{"compound": "LiFe(HPO3)2", "space_group": "I-42d", "method": "r²SCAN+U shifted to the HSE06 gap", "refractive index at long wavelengths": 1.68, "electronic permittivity": 2.81, "refractive index at 589 nm": 1.71, "birefringence at long wavelengths": 0.008, "birefringence at 589 nm": 0.007, "Abbe number": 27}
{"compound": "Rb4B9S9", "space_group": "P-1", "method": "r²SCAN shifted to the HSE06 gap", "refractive index at long wavelengths": 1.94, "electronic permittivity": 3.75, "refractive index at 589 nm": 1.99, "birefringence at long wavelengths": 0.021, "birefringence at 589 nm": 0.025, "Abbe number": 22}